Computed values

When AgBaNbS4 in #11 is calculated with r²SCAN+rVV10, the average Ag Bader charge is 0.43 e, the average Ba Bader charge is 1.53 e, the average Nb Bader charge is 1.90 e and the average S Bader charge is -0.96 e.
We ran DFT (r2SCAN) on mercury(II) molybdate in #15 and found that its average Hg Bader charge is 1.18 e, its average Mo Bader charge is 2.79 e and its average O Bader charge is -0.99 e.
When Au3Bi4 in #12 is calculated with r²SCAN+rVV10, the average Au Bader charge is -0.53 e and the average Bi Bader charge is 0.40 e.
We ran DFT (r2SCAN) on Lu3O24Y13 in #5 and found that its average Lu Bader charge is 2.18 e, its average Y Bader charge is 2.21 e and its average O Bader charge is -1.47 e.
When C8H11N3O3S in #2 is calculated with r²SCAN+rVV10, the average C Bader charge is 0.39 e, the average H Bader charge is 0.16 e, the average O Bader charge is -1.34 e, the average N Bader charge is -1.37 e and the average S Bader charge is 3.27 e.
When GeIn2Pd8 in #71 is calculated with DFT (r2SCAN), the average Pd Bader charge is -0.27 e, the average In Bader charge is 0.80 e and the average Ge Bader charge is 0.56 e.
We ran DFT (r2SCAN) on In3Rh2Sc2 in #12 and found that its average Sc Bader charge is 1.57 e, its average Rh Bader charge is -1.50 e and its average In Bader charge is -0.04 e.
We ran r²SCAN+U+rVV10 on molybdenum(V) oxide in #59 and found that its average Mo Bader charge is 2.63 e and its average O Bader charge is -1.05 e.